According to PET-OMAD-S (machine-learned potential), PbGeP2 (#122) has a volume of the conventional unit cell of 375.8 Å³ and a number of formula units Z of 4.

At the DFT-PBEsol level, Pb2NbSnO6 (#87) (remark: doubtful: two programs disagree under PBEsol) shows a cell volume V of 274.5 Å³ and a number of formula units Z of 2.

According to DFT-HSE06, titanium trialuminide (#69) has a unit-cell volume of 250.6 Å³ and a number of atoms in the cell of 16.

At the DFT-PBEsol level, NaLi2LaP2 (#164) shows a unit cell volume of 112.5 Å³ and a number of formula units Z of 1.

At the r2SCAN+rVV10 level, BaRhO6I (#149) shows a unit cell volume of 135.9 Å³ and a number of atoms in the cell of 9.

According to r2SCAN+rVV10, CaCu2SnGeTe4 (Cm) has a cell volume V of 473.2 Å³, a number of formula units Z of 2 and a volume per atom of 26.29 Å³.

At the DFT-PBEsol level, cobalt antimony sulfide (#198) shows a cell volume V of 190.5 Å³, a number of atoms in the cell of 12 and a volume per atom of 15.88 Å³.

According to DFT-HSE06, ScSbSe (#129) has a cell volume (Z = 2) of 143.4 Å³ and a volume per atom of 23.90 Å³.

At the DFT-HSE06 level, Ag4Au2In3Ga3O12 (#12) shows a volume of the conventional unit cell (48 atoms) of 642.7 Å³ and a volume per atom of 13.39 Å³.

According to DFT-PBEsol, Ba2TiSnS6 (Fm-3m) has a unit cell volume of 929.1 Å³, a number of formula units Z of 4 and a volume per atom of 23.23 Å³.

At the optB88-vdW level, Sr3Bi2S4Te2 (#166) shows a unit cell volume (hexagonal axes) of 982.8 Å³, a number of formula units Z of 3 and a volume per atom of 29.78 Å³.

According to DFT-r2SCAN, Fe2CoGa5 (#123) has a unit cell volume (8 atoms) of 106.7 Å³.

At the DFT-r2SCAN level, Mn2CdZn (Fm-3m) shows a conventional cell volume (16 atoms) of 257.9 Å³.

According to SevenNet-0 (machine-learned potential), hcp lutetium has a cell volume (2 atoms) of 59.08 Å³.

At the optB86b-vdW level, Ta2Se (#129) shows a cell volume (6 atoms) of 113.2 Å³.

According to DFT (LDA), PtPdAgGa (#99) has a unit-cell volume (4 atoms) of 58.38 Å³.

At the Stillinger-Weber (force field) level, HgZn2Se2Te (#156) shows a conventional cell volume of 157.4 Å³ and a number of formula units Z of 1.

According to DFT-r2SCAN, Rh (Fm-3m) has a conventional cell volume (4 atoms) of 55.11 Å³ and a volume per atom of 13.78 Å³.

According to DFT-r2SCAN, KAgBe2F6 (#15) has a unit cell volume of 514.0 Å³ and a number of atoms in the cell of 40.

According to DFT-HSE06, La2CuPS5 (#46) has a unit cell volume (Z = 4) of 750.8 Å³ and a volume per atom of 20.86 Å³.

At the DFT-PBEsol level, CsK2InCl6 (#146) shows a unit-cell volume (hexagonal axes) of 1014 Å³ and a number of atoms in the cell of 30.

At the DFT-PBEsol level, Pb2SnSiP4 (#82) shows a unit cell volume (16 atoms) of 381.2 Å³.

According to rev-vdW-DF2, Z phase (TaCrN) has a cell volume V of 66.32 Å³ and a number of formula units Z of 2.

According to DFT-r2SCAN, Mg2ZnAl (#194) has a cell volume (8 atoms) of 151.3 Å³.